Simulation summary

| Formula | Symmetry | Method | Constant-volume heat capacity at 50 K [J/(mol K)] | Constant-volume heat capacity at 100 K [J/(mol K)] | Constant-volume heat capacity at 200 K [J/(mol K)] | Constant-volume heat capacity at 298 K [J/(mol K)] | Constant-volume heat capacity at 600 K [J/(mol K)] | Constant-volume heat capacity at 1000 K [J/(mol K)] | experimental value |
|---|---|---|---|---|---|---|---|---|---|
| FeMnSi | P-62m, no. 189 | r²SCAN | 9.3 | 31.8 | 56.7 | 65.4 | 72.3 | 73.8 | - |
| Cr3KSe3 | P63/m, no. 176 | r²SCAN | 56.0 | 115.5 | 154.7 | 165.2 | 172.2 | 173.6 | - |
| MnPtS4 | C2/m | r2SCAN+rVV10 | 22.2 | 63.0 | 114.0 | 131.4 | 144.6 | 147.6 | - |
| BrCuSe2 | P21/c, no. 14 | r2SCAN+rVV10 | 42.0 | 72.4 | 91.2 | 95.6 | 98.8 | 99.2 | - |
| brownmillerite Ca2FeMnO5 | - | r2SCAN+U | 21.6 | 72.9 | 144.0 | 178.2 | 210.6 | 219.6 | - |
| BiO3Sb | Pnnm, no. 58 | r2SCAN+rVV10 | 31.0 | 57.5 | 87.0 | 102.0 | 117.5 | 122.0 | - |
| gamma-O2Se | - | r2SCAN+rVV10 | 13.5 | 28.5 | 46.5 | 56.4 | 68.4 | 72.3 | O2Se (tetragonal, P42/mbc): heat capacity = 58.1 J/(mol K) (298.15 K) |
| RbTmO2 | R-3m | r²SCAN | 23.2 | 47.2 | 75.2 | 86.4 | 96.0 | 98.4 | - |
| LiAsF6·3H2O | P63mc | r2SCAN+rVV10 | 54 | 117 | 218 | 270 | 333 | 362 | - |
| Sr3Ga3Ge2TaO14 | P321 | r²SCAN | 85 | 205 | 352 | 435 | 529 | 557 | - |
| Ba3P4Zn2 | C2/m, no. 12 | r2SCAN+rVV10 | 77.4 | 148.5 | 198.0 | 211.5 | 221.4 | 223.2 | - |
| Cu3Mo2O9 | P-1, no. 2 | r²SCAN | 59 | 130 | 217 | 263 | 319 | 337 | - |
| B2CaS4 | Pbcn, no. 60 | r²SCAN | 37.1 | 73.5 | 112.7 | 133.7 | 159.6 | 168.7 | - |
| Mg2NSb | P63/mmc, no. 194 | r²SCAN | 21.6 | 41.2 | 69.6 | 82.8 | 94.8 | 98.0 | - |
| C2H5Cl3O | Pca21 | r2SCAN+rVV10 | 55 | 87 | 116 | 136 | 185 | 220 | - |
| YFe3 | P63/mmc | r²SCAN | 23.2 | 62.0 | 87.6 | 94.0 | 98.4 | 99.2 | - |
| Sr2Fe2O5 | Ima2 | r2SCAN+U | 31.5 | 85.5 | 153.0 | 183.6 | 212.4 | 219.6 | - |
| NaSi | C2/c, no. 15 | r²SCAN | 15.6 | 30.2 | 41.8 | 45.6 | 48.8 | 49.4 | - |
| Br4MnRb2 | I4/mmm, no. 139 | r2SCAN+U+rVV10 | 109.2 | 149.8 | 167.3 | 171.5 | 173.6 | 174.3 | - |
| Na2Mg2FeH8 | Pbam | r²SCAN | 25 | 70 | 126 | 165 | 243 | 286 | - |
| ZnSeO3·H2O | P21/c, no. 14 | r2SCAN+rVV10 | 24.0 | 60.0 | 104.8 | 129.6 | 162.4 | 176.8 | - |
| B2O4V | C2/c, no. 15 | r2SCAN+U | 2.8 | 19.6 | 60.2 | 92.4 | 142.8 | 161.7 | - |
| CdNa2STe | P3m1, no. 156 | r2SCAN+rVV10 | 48.5 | 88.5 | 113.0 | 119.0 | 123.5 | 124.0 | - |
| AsIrSe | Pca21, no. 29 | r²SCAN | 12.9 | 39.6 | 62.4 | 68.7 | 73.2 | 74.4 | - |
| LiO6Sr3Ta | R-3c, no. 167 | r²SCAN | 52 | 120 | 195 | 229 | 261 | 270 | - |
| α-I3InO9 | - | r²SCAN | 69 | 134 | 208 | 250 | 299 | 315 | - |
| Al2Pd | Fm-3m, no. 225 | r²SCAN | 14.1 | 38.4 | 61.5 | 68.4 | 73.2 | 74.1 | - |
| BaRu6O12 | P4/n | r²SCAN | 48 | 127 | 270 | 353 | 437 | 460 | - |
| FeOCl | Pmmn | r2SCAN+U+rVV10 | 11.4 | 29.7 | 52.5 | 62.4 | 71.1 | 73.5 | heat capacity = 77 J/(mol K) (298 K) |
| Au2Hf | I4/mmm, no. 139 | r²SCAN | 39.6 | 62.4 | 71.4 | 73.2 | 74.4 | 74.7 | - |
| Ca2SSe | R-3m, no. 166 | r²SCAN | 22.4 | 60.4 | 86.8 | 93.6 | 98.0 | 99.2 | - |
| KAlTe2 | I4/mcm | r2SCAN+rVV10 | 44.8 | 71.2 | 89.2 | 94.4 | 98.4 | 99.2 | - |